DFT results

We ran DFT (r2SCAN) on Mn16Al26Pb5 (P4/mmm) and found that its volume of the conventional unit cell is 760.0 Å³, its number of formula units Z is 1 and its volume per atom is 16.17 Å³. We ran r2SCAN+SOC on tetragonal Al2AgCu5 (P4/mmm, No. 123) and found that its volume of the conventional unit cell is 102.8 Å³, its number of atoms in the cell is 8 and its volume per atom is 12.86 Å³.